We ran DFT-PBE on ScInN$_{2}$ [R3m] and found that its atomic volume is 15.2 Å3/atom. We ran Boltzmann equation in PET-MAD (on a structure that the potential relaxed and DFT didn't) on FeTeS [P2$_{1}$3] (temperature: 300, grain: 50) and found that its MFP below which phonons contribute 50% of κ$_{lat}$ at 300 K (ML potential, BTE) is 54.9 nm and its average lattice thermal conductivity at 300 K for a grain size of 50 nm (BTE, machine-learning potential) is 4.7 W/m-K. Experimentally, Na2C2 (I41/acd) has a density of 1.575 g/cm³ (tetragonal). When sodium carbide [I4$_{1}$/acd] is calculated with DFT (r2SCAN), the mass density is 1.64 g cm⁻³, the energy relative to competing phases is 114 meV/atom and the cohesive energy E$_{c}$ is 4.23 eV atom⁻¹. When MoBrF$_{2}$ [Immm] is calculated with r²SCAN+rVV10, the net magnetization is 0.00 μ_B/atom. We ran DFT (r2SCAN) on LaPdBi [P4/nmm] and found that its mass density is 9.18 g cm⁻³, its cohesive energy E$_{c}$ is 4.07 eV atom⁻¹ and its density of states at the Fermi energy is 0.364 per eV per atom. We ran DFT-PBE on NpRh$_{3}$Sn$_{2}$ [P6/mmm] and found that its largest site-resolved magnetic moment is 3.90 μ_B, its magnetisation μ$_{0M}$ is 0.39 T, its magnitude of the spin polarization at the Fermi level is 68 % and its E(lowest non-FM order) − E(FM) is 5 meV per magnetic atom. When LiCeGe [P-62m] is calculated with DFT (r2SCAN), the formation energy from the elements is -0.73 eV atom⁻¹. When InGa$_{2}$N$_{3}$ [P3m1] is calculated with PET-OMat-S (machine-learned potential), the atomic volume is 13.2 Å3/atom. When NaBiSn2Te4 [C2/m] is calculated with r²SCAN+rVV10 (remark: without LO-TO splitting), the maximum zone-center phonon frequency (no LO-TO splitting) is 149 cm-1. We ran r²SCAN+U on Ba$_{2}$VWO$_{6}$ [R$\bar{3}$m] and found that its net magnetization is 0.00 μ_B/atom. We ran DFT (r2SCAN) on MoO$_{2}$F$_{2}$·H$_{2}$O [P2$_{1}$/m] and found that its mass density is 2.84 g cm⁻³, its energy relative to competing phases is -7 meV/atom and its cohesive energy E$_{c}$ is 4.49 eV atom⁻¹. We ran r²SCAN+U+rVV10 on Cs3FeCl5 [I4/mcm] and found that its calculated smallest direct band-gap energy E$_{g}$,dir is 2.92 eV. We ran r²SCAN+rVV10 on CsMnSb [P4/nmm] and found that its average electron effective mass is 0.49 mₑ. We ran hybrid DFT (HSE06) on CsAsO$_{3}$ [Pma2] and found that its calculated smallest direct band-gap energy E$_{g}$,dir is 5.09 eV. When Li$_{3}$Mn$_{2}$NiAs$_{3}$ [P4/nmm] is calculated with DFT-PBE, the net magnetisation μ0M calculated with the PBE functional is 0.00 T. We ran DFT (r2SCAN) on zinc-blende boron antimonide(110) (3.7 Å thick film) and found that its surface energy is 1.00 J m⁻².